First-principles data

Q: What does r2SCAN+rVV10 give for Cu2Sr3Sb4 (C2/m)?
A: The conventional cell volume is 511.4 Å³ and the number of formula units Z is 2.

Task: estimate the PBE+U result for Tl2VI6O18 (P-1).
Answer: conventional cell volume (Z = 1) 460.1 Å³ and volume per atom 17.04 Å³